DFT results

Formula, Symmetry, Theory, Lowest optical-branch frequency at the BZ center (negative for an imaginary mode) [1/cm]
Ta2Al, I4/mmm, HSEsol, 143.7
Hf₂As₂Se, P-3m1, PET-MAD-S 1.6 (machine-learned potential), -28.01